DFT results

DFT (PBEsol) gives Al4As3In3P4 in #160 a calculated energy gap of 0.61 eV. GW (G0W0 from r²SCAN) predicts that Al(OH)2Cl·2H2O in #15 has a calculated energy gap of 9.11 eV. hybrid DFT (HSE06) predicts that O13P3V3 in #11 has a calculated energy gap of 1.72 eV. DFT (r2SCAN) gives Co2IrSi5Ti in #156 (under biaxial strain of +0.5% in the (0001) plane) a calculated energy gap of 0.00 eV. DFT (r2SCAN) gives B24Ba3La in #123 a calculated energy gap of 0.00 eV. DFT (PBEsol) gives GeSi7 in Cm (+0.8% biaxial strain in the (010) plane) a calculated energy gap of 0.38 eV. r²SCAN+rVV10 predicts that InLu3N2 in #194 has a calculated energy gap of 0.00 eV. hybrid DFT (HSE06) predicts that Ba2BiFeSe5 in Pnma has a calculated energy gap of 1.84 eV. evGW0@PBEsol predicts that AgCs3K2Sb2 in #166 (under biaxial strain of -3.6% in the (10-10) plane) has a calculated energy gap of 2.03 eV. hybrid DFT (HSE06) predicts that C15H16FeO2 in #4 has a calculated energy gap of 4.91 eV. DFT (PBEsol) gives Al3CuGa2Y3 in #189 a calculated energy gap of 0.00 eV. hybrid DFT (HSE06) gives sodium trichloride in #223 a calculated energy gap of 0.00 eV. hybrid DFT (HSE06) predicts that GaGdIr3Y in #160 has a calculated energy gap of 0.00 eV. DFT (PBEsol) predicts that the (010) surface plane of ordered InP0.5Sb0.5 in #8 (10.9 Å slab) has a calculated energy gap of 0.77 eV. r²SCAN+U+rVV10 predicts that Br8In5Mn in #160 has a calculated energy gap of 0.28 eV. LAK predicts that Al2Co2CuHfIr2 in #115 (under biaxial strain of +3% in the (001) plane) has a calculated energy gap of 0.00 eV. PBE0 predicts that ScOI in Pmmn has a calculated energy gap of 3.85 eV. DSH+SOC gives gamma-tellurium dioxide (-2% strain applied along the [001] axis) a calculated energy gap of 4.99 eV. Experiment gives unstrained TeO2 (α, P41212) an optical gap of 3.75 eV. HISS predicts that C20H14N2O2 in P-1 has a calculated energy gap of 2.85 eV. hybrid DFT (HSE06) gives CoCuNb4W2 in #166 a calculated energy gap of 0.00 eV. mBEEF gives In4BAs5 in I-4 a calculated energy gap of 0.44 eV. hybrid DFT (HSE06) predicts that HoYAg2Te4 in Cmm2 (remark: 4f levels left out) has a calculated energy gap of 1.43 eV. hybrid DFT (HSE06) predicts that Al6Cu2FeRu3 in #107 has a calculated energy gap of 0.00 eV. hybrid DFT (HSE06) gives MoSi2Zr in #25 a calculated energy gap of 0.00 eV.